Calculated properties

Ba₅SnBr₆ (space group #12) by r2SCAN+rVV10 -> total magnetic moment per atom 0.00 μB/atom